Calculated properties

When YFeRuAsP in C2 is calculated with MACE-MPA-0 (machine-learned potential), the unit cell volume (Z = 2) is 157.8 Å³.
When monoclinic K2 Mg1 O4 Sn1 in Pc, monoclinic is calculated with hybrid DFT (HSE06), the unit cell volume is 281.4 Å³ and the number of atoms in the cell is 16.
When orthorhombic B2 Re1 in Pmmn, orthorhombic is calculated with DFT-PBE, the unit cell volume is 55.38 Å³, the number of formula units Z is 2 and the volume per atom is 9.230 Å³.
We ran DFT (r2SCAN) on monoclinic Mo1 O6 Si1 Sr1 in P2, monoclinic and found that its unit cell volume is 1092 Å³ and its number of atoms in the cell is 72.
We ran DFT (r2SCAN) on hexagonal Pd1 S2 Ta1 in P-6m2, hexagonal and found that its unit cell volume (Z = 1) is 71.46 Å³.
We ran DFT-PBE on monoclinic Al3 Ga1 N4 in Cm, monoclinic and found that its unit cell volume is 349.2 Å³ and its number of formula units Z is 4.
When orthorhombic Co1 Nb3 Ru2 Si3 in Amm2, orthorhombic is calculated with DFT-PBEsol, the unit cell volume (Z = 2) is 252.5 Å³.
When monoclinic Bi1 Sc4 Sn1 Te2 in P2/m, monoclinic is calculated with r²SCAN+rVV10, the unit cell volume (8 atoms) is 205.7 Å³.
We ran DFT-PBEsol on orthorhombic H1 N1 Sr1 in Cmcm, orthorhombic and found that its unit cell volume is 175.6 Å³ and its number of formula units Z is 4.
We ran MACE-MPA-0 (machine-learned potential) on wurtzite CdS in P63mc and found that its unit cell volume is 105.3 Å³ and its number of atoms in the cell is 4.
We ran PET-MAD-S 1.6 (machine-learned potential) on hexagonal Mo1 Se3 in P6_322, hexagonal and found that its unit cell volume is 179.0 Å³ and its number of formula units Z is 2.
When rhombohedral C1 La5 in R-3m, rhombohedral is calculated with SG4, the unit cell volume (hexagonal axes, Z = 3) is 548.6 Å³.
When Ti2AuAgAl2 in P-6m2 is calculated with PET-OMAD-S (machine-learned potential), the unit cell volume is 96.00 Å³ and the number of atoms in the cell is 6.
When 2H-CuAlO2 is calculated with PBEsol+D3(BJ), the unit cell volume (Z = 2) is 77.57 Å³ and the volume per atom is 9.696 Å³.
When rhombohedral Co1 H6 Lu1 in R-3m, rhombohedral is calculated with DFT (LDA), the unit cell volume (hexagonal axes) is 156.6 Å³ and the number of formula units Z is 3.
When TiSn3S7Se in P3m1 is calculated with rev-vdW-DF2, the unit cell volume (Z = 1) is 271.1 Å³ and the volume per atom is 22.59 Å³.
When tetragonal Al5 As3 N2 in I-4m2, tetragonal is calculated with r²SCAN-L, the unit cell volume (Z = 2) is 335.1 Å³.
We ran DFT (r2SCAN) on orthorhombic Au3 Ir2 in Pmmn, orthorhombic and found that its unit cell volume (80 atoms) is 1305 Å³.
We ran DFT (r2SCAN) on Ti6VSiC4 in P-6m2 and found that its unit cell volume is 147.8 Å³, its number of atoms in the cell is 12 and its volume per atom is 12.31 Å³.
We ran PET-OMat-S (machine-learned potential) on trigonal Cd3 Hg1 S3 Se1 in P3m1, trigonal and found that its unit cell volume is 218.3 Å³ and its number of formula units Z is 1.
When orthorhombic Au1 Ge1 Te1 in Pmn2_1, orthorhombic is calculated with r²SCAN+rVV10, the unit cell volume is 153.5 Å³ and the number of formula units Z is 2.
We ran DFT-PBEsol on CsCl-type CaPd and found that its unit cell volume is 42.02 Å³ and its number of formula units Z is 1.
When hexagonal N2 Sn1 Zn1 in P-6m2, hexagonal is calculated with optB86b-vdW, the unit cell volume (Z = 1) is 60.17 Å³.
When orthorhombic Co1 F4 Mg1 in Cmmm, orthorhombic is calculated with DFT-PBEsol, the unit cell volume is 134.1 Å³ and the number of atoms in the cell is 12.